## ZrMo2O8 in C2/m, O self-interstitial (O_i), defect formation energy minimized over growth conditions
r2SCAN+rVV10 with HSE06 band edges results
formation energy (E_F = E_g/2): 2.37 eV

## Na8GeAs4 in Fd-3m, As vacancy (V_As), defect formation energy minimized over growth conditions
r2SCAN with HSE06 band edges results
formation energy (E_F = E_g/2): 0.87 eV

## BaGaSnH in P3m1, Ba vacancy (V_Ba), equilibrated with the crystal's decomposition phases
r2SCAN with HSE06 band edges results
formation energy (E_F = E_g/2): 2.26 eV

## C13H8AgF3N2O3S2 in P-1, C vacancy (V_C), 2i site at (0.47, 0.74, 0.23), in equilibrium with the host's decomposition products
r2SCAN+rVV10 with HSE06 band edges results
formation energy (E_F = E_g/2): 0.57 eV

## MgHg2Se3 in Imm2, La atom occupying a Hg lattice site (La_Hg), defect formation energy minimized over growth conditions
r2SCAN+rVV10 with HSE06 band edges results
formation energy (E_F = E_g/2): 0.97 eV

## SrBi2O4 in C2/m, O vacancy (V_O), most favourable growth environment for this defect, position 4i, (x, y, z) = (0.33, 0, 0.58)
r2SCAN+rVV10 with HSE06 band edges results
remark: further charges may be stable
formation energy (E_F = E_g/2): 0.60 eV

## α-PbO in P4/nmm, N atom occupying an O lattice site (N_O), defect formation energy minimized over growth conditions
r2SCAN+rVV10 with HSE06 band edges results
remark: further charges may be stable
formation energy (E_F = E_g/2): 2.60 eV

## SrY2O4 in Pnma, Pr atom occupying an Y lattice site (Pr_Y), 4c position, (x, y, z) = (0.08, 0.25, 0.39), growth chemical potentials minimizing the defect's E_form
r2SCAN with HSE06 band edges results
formation energy (E_F = E_g/2): 0.13 eV

## Bi3InS6 in R3m, S vacancy (V_S), lattice site 3a (0 0 0.41), growth environment most favourable for its incorporation
r2SCAN+rVV10 with HSE06 band edges results
formation energy (E_F = E_g/2): 0.45 eV

## CuPt2S4 in P2/m, As atom occupying a S lattice site (As_S), 2n site at (0.24, 0.5, 0.78), growth conditions most favorable to the defect
r2SCAN with HSE06 band edges results
formation energy (E_F = E_g/2): 1.11 eV

## CaZn2As2 in P-3m1, Co atom occupying a Zn lattice site (Co_Zn), defect formation energy minimized over growth conditions
r2SCAN with HSE06 band edges results
formation energy (E_F = E_g/2): 0.24 eV

## tetradymite-type Sb2Te2Se in R-3m, Te vacancy, in the growth that favours it most
r2SCAN+rVV10 with HSE06 band edges results
remark: further charges may be stable
formation energy (E_F = E_g/2): 1.34 eV